1. tetragonal Co3 Ni1 Pt4 (I4/mmm): r²SCAN + spin-orbit coupling μ₀M_spin 0.94 T
2. monoclinic Bi3 Cl5 O10 Te4 (C2/m): r²SCAN+rVV10 (remark: has imaginary modes) largest imaginary phonon frequency -52 cm-1, highest lattice vibrational frequency 867 cm-1, highest long-wavelength LO phonon frequency ω_LO 867 cm-1
3. trigonal Hf1 S7 Se1 Sn3 (P3m1): TPSS (remark: doubtful: it includes the strain energy of another functional's geometry) ΔH_f -0.70 eV/atom
4. monoclinic Ba2 O9 P2 V1 (C2/c), P 2p3/2 level: hybrid DFT (HSE06) binding energy relative to the valence band maximum 130.79 eV
5. rhombohedral Bi2 Sb2 Se3 Te3 (R3m): HSE06 + spin-orbit coupling intrinsic Seebeck coefficient at 300 K with DOS scattering 73 uV/K, intrinsic Seebeck coefficient at 600 K with DOS scattering 22 uV/K, intrinsic Seebeck coefficient at 900 K with DOS scattering -19 uV/K
6. orthorhombic Mg1 Mn3 Ni2 O8 (Imm2): r²SCAN+U largest local moment 3.88 μB, J_s 0.56 T, magnetic energy difference ΔE = E_other − E_FM (lowest-energy other order) -42.8 meV per magnetic atom
7. hexagonal Co1 Ir1 Ta1 (P6₃/mmc): DFT (r2SCAN) volume 13.9 Å³/atom
8. orthorhombic O3 Sr1 (Aea2): DFT (r2SCAN) r2SCAN phonon thermal conductivity in the a direction at 300 K from Boltzmann transport theory 2.50 W m-1 K-1, lattice thermal conductivity along the b axis at 300 K (BTE, r2SCAN) 2.64 W m-1 K-1, phonon thermal conductivity along the c axis at 300 K from r2SCAN Boltzmann transport calculations 2.20 W m-1 K-1, r2SCAN BTE mean free path Λ_50 at 50% thermal conductivity accumulation at 300 K 9.7 nm, isotopically pure average lattice thermal conductivity at 300 K (r2SCAN, BTE) 2.45 W m-1 K-1, τ_4ph⁻¹/τ_tot⁻¹ for heat-carrying modes (r2SCAN-BTE, T = 300 K) 32.9 %
9. orthorhombic ordered Cs₀.₇₅K₀.₂₅Pb (Cmcm): DFT (r2SCAN) average QTAIM charge of Cs 0.69 e, average QTAIM charge of K 0.71 e, average QTAIM charge of Pb -0.69 e
10. monoclinic Cd5 Cl11 K1 (C2/m): r²SCAN+rVV10 number of electrons in occupied 3p states per K atom 6.0, centre of gravity of the occupied K 3p states with respect to the top of the valence band -11.75 eV, number of electrons in occupied 4d states per Cd atom 10, centre of gravity of the occupied Cd 4d states with respect to the top of the valence band -6.83 eV, number of electrons in occupied 3p states per Cl atom 5.7, centre of gravity of the occupied Cl 3p states with respect to the top of the valence band -1.62 eV
11. hexagonal Pd1 Sn1 Tm1 (P-62m): DFT (r2SCAN) electron–phonon coupling constant λ 0.35, relative contribution of the three lowest phonon branches to λ 34 %, critical temperature for superconductivity with the 4f electrons treated as nonmagnetic 0.00 K, anisotropic superconducting T_c neglecting 4f magnetic moments 0.26 K, renormalized Sommerfeld coefficient γ_0(1 + λ_ep) 3.8 mJ/(K² mol of formula units), N_↑(E_F) + N_↓(E_F) 0.40 per eV per atom
12. tetragonal Ga4 Ti5 W1 (P4/mmm): DFT (r2SCAN) net spin moment 0.10 μB per atom